Calculated properties

## AlFeMn2O6 [R3]
r2SCAN+U results
cell volume (hexagonal axes): 293.1 Å³
number of formula units Z: 3

## PtAu4 [R-3m]
DFT-r2SCAN results
cell volume (hexagonal axes, Z = 3): 255.3 Å³

## Li2K2OI2 [I4/mmm]
PBEsol+D3 results
cell volume (Z = 2): 382.7 Å³
volume per atom: 27.34 Å³

## CoLa2Sr2N4 [I4/mmm]
DFT-r2SCAN results
cell volume (Z = 2): 333.2 Å³

## WSTe [P2/m]
DFT (LDA) results
cell volume (6 atoms): 120.5 Å³

## CoBaLiF6 [P21/c]
r2SCAN+U results
cell volume (36 atoms): 472.0 Å³
volume per atom: 13.11 Å³

## Ga3O4 [P63mc]
DFT-r2SCAN results
cell volume (56 atoms): 649.6 Å³

## Sn2ZnSr2OS6 [P-421m]
vdW-DF2 results
cell volume (Z = 2): 644.4 Å³

## PbAu2PSb [Amm2]
DFT-PBEsol results
cell volume: 503.9 Å³
number of atoms in the cell: 20

## PbCa3 [Pm-3m]
DFT-r2SCAN results
cell volume: 128.1 Å³
number of formula units Z: 1

## MnCo4AgTe5Se3 [Cm]
DFT-r2SCAN results
cell volume: 606.9 Å³
number of formula units Z: 2
volume per atom: 21.68 Å³

## NbTaCuNaO6 [R3]
DFT (LDA) results
cell volume (hexagonal axes): 328.8 Å³
number of atoms in the cell: 30

## MnAu3S4 [I-42m]
TM results
cell volume: 329.8 Å³
number of formula units Z: 2
volume per atom: 20.61 Å³

## Ga2InSb3 [Cmc21]
PET-OMAD-S (machine-learned potential) results
cell volume (24 atoms): 730.5 Å³

## fcc Pt
DFT-PBE results
cell volume: 62.43 Å³
number of atoms in the cell: 4

## RhLa2I2 [R-3m]
r2SCAN+rVV10 results
cell volume (hexagonal axes, 15 atoms): 516.9 Å³

## SnCdAs2 [P-4m2]
DFT-PBEsol results
cell volume: 112.1 Å³
number of formula units Z: 1

## ThLa2Te3 [Immm]
r2SCAN+rVV10 results
cell volume (12 atoms): 392.9 Å³
volume per atom: 32.74 Å³

## ZrHfB4 [P6/mmm]
DFT-r2SCAN results
cell volume: 60.48 Å³
number of atoms in the cell: 6

## CaPTe3 [R-3]
r2SCAN+rVV10 results
cell volume (hexagonal axes, Z = 6): 994.2 Å³
volume per atom: 33.14 Å³

## Cd2SSe [P3m1]
Stillinger-Weber (force field) results
cell volume: 209.8 Å³
number of formula units Z: 2

## Bi8Ag3CuPt4 [P-3m1]
DFT-r2SCAN results
cell volume: 384.2 Å³
number of formula units Z: 1
volume per atom: 24.01 Å³

## TaPdAg2Se4 [I-42m]
DFT-PBE results
cell volume: 420.5 Å³
number of formula units Z: 2
volume per atom: 26.28 Å³

## Rb2AgCuCl4 [Fddd]
r2SCAN+rVV10 results
cell volume: 1775 Å³
number of formula units Z: 8

## defect chalcopyrite Ga2CdSe4 [I-4]
DFT-r2SCAN results
cell volume: 365.4 Å³
number of formula units Z: 2

## Cu2YO4 [C2/c]
r2SCAN+U results
cell volume (28 atoms): 304.4 Å³
volume per atom: 10.87 Å³

## TlMgKF4 [I4mm]
optB88-vdW results
cell volume: 224.5 Å³
number of atoms in the cell: 14

## GaNb [I41/amd]
PET-OMat-S (machine-learned potential) results
cell volume (Z = 8): 269.8 Å³

## IrCo3Mn2Si2 [Pn-3m]
DFT-r2SCAN results
cell volume: 187.2 Å³
number of atoms in the cell: 16

## Pt2Ru3Re [P-62m]
DFT-PBE results
cell volume (6 atoms): 86.82 Å³

## MoW [Fd-3m]
DFT-r2SCAN results
cell volume: 252.5 Å³
number of formula units Z: 8

## Cs3BP2 [C2/c]
r2SCAN+rVV10 results
cell volume: 864.5 Å³
number of formula units Z: 4